DFT results

the strontium tantalum oxide SrTa₇O₉ (P4/mmm) was studied in GGA-PBEsol, where its unit cell volume equals 212.1 Å³ and its number of formula units Z equals 1.
Within r2SCAN+rVV10, Mg3Rh2Cu (P-3m1) is found to have a unit cell volume (Z = 1) of 87.30 Å³.
the cadmium magnesium telluride Cd₃Mg₅Te₈ (R3m) was studied in GGA-PBEsol, where its unit cell volume (hexagonal axes) equals 1618 Å³ and its number of formula units Z equals 3.
PdV3S6 (P-1) was studied in r²SCAN, where its unit cell volume equals 173.1 Å³ and its number of atoms in the cell equals 10.
Within GGA-PBEsol, CsSmGeSe₄ (P2₁2₁2₁) is found to have a unit cell volume (Z = 4) of 860.2 Å³.
Within GGA-PBE, RbSi₂BO₆ (Cc) is found to have a unit cell volume of 539.2 Å³ and a number of atoms in the cell of 40.
Within r²SCAN, the barium palladium scandium oxide Ba₈Pd₄Sc₃O₁₈ (Pm3̄m) is found to have a unit cell volume of 546.5 Å³ and a number of formula units Z of 1.
Within GGA-PBEsol, Ga₅P₄Sb (Imm2) is found to have a unit cell volume of 430.7 Å³ and a number of formula units Z of 2.
Within MACE-MPA-0 (machine-learned potential), YZr2Au4Zn (R-3m) is found to have a unit cell volume (hexagonal axes, 24 atoms) of 513.4 Å³.
Within r²SCAN, the magnesium cadmium selenide Mg₂Cd₃Se₅ (Cm) is found to have a unit cell volume of 555.6 Å³ and a number of formula units Z of 2.
K₃LaTe₂O₉ (P6₃/mmc) was studied in r²SCAN, where its unit cell volume (30 atoms) equals 482.7 Å³.
InNaO (P4/mmm) was studied in SevenNet-0 (machine-learned potential), where its unit cell volume equals 52.15 Å³, its number of atoms in the cell equals 3 and its volume per atom equals 17.38 Å³.